Calculated properties

Na4BaSb2 (R-3m, rhombohedral) was studied in r2SCAN, where its unit cell volume (hexagonal axes, Z = 3) equals 663.8 Å³.

Within PBEsol, Hg2S (Pn-3m, cubic) is found to have a unit cell volume (6 atoms) of 211.4 Å³.

Within PBEsol, cubic CsCaBr3 is found to have a unit cell volume (5 atoms) of 179.2 Å³.

Within r2SCAN, Mg16TiAl12 (I-43m) is found to have a unit cell volume of 1120 Å³ and a number of formula units Z of 2.

Within PBEsol, Pb2SeTe (P4/mmm, tetragonal) is found to have a unit cell volume of 123.5 Å³ and a number of formula units Z of 1.

Within r²SCAN+rVV10, HfSnSe3Te (P3m1) is found to have a unit cell volume of 163.0 Å³, a number of atoms in the cell of 6 and a volume per atom of 27.16 Å³.

Within r2SCAN, NiHg (Pm-3m, cubic) is found to have a unit cell volume of 30.10 Å³ and a number of formula units Z of 1.

Cs2NaYH3F3 (P4/mmm, tetragonal) was studied in r2SCAN, where its unit cell volume equals 380.0 Å³, its number of formula units Z equals 2 and its volume per atom equals 19.00 Å³.